Calculated properties

At the a hydrogen-like model (on r2SCAN+rVV10's band mass) level, Sb at an interstitial site in anti-K2NiF4-type Ca4Bi2O (remark: a hydrogen-like estimate) shows an acceptor charge transition level (CTL) of the defect above E_V in DD-RSH-CAM of 0.01 eV and a depth of the deepest CTL from the closest band edge (DD-RSH-CAM functional) of 0.01 eV.
According to the study of a defect in DD-RSH-CAM (with r2SCAN+rVV10's lattice and size correction), interstitial H in C4O2S4 [P21/c] has an acceptor charge transition level (CTL) of the defect above E_V in DD-RSH-CAM of 2.18 eV, a depth of the deepest CTL from the closest band edge (DD-RSH-CAM functional) of 2.18 eV, an E_C − E_D of interstitial hydrogen (DD-RSH-CAM) of 2.62 eV and a H⁺ interstitial formation energy for E_F at the top of the valence band (DD-RSH-CAM, chemical potential set by H2 gas) of -0.60 eV.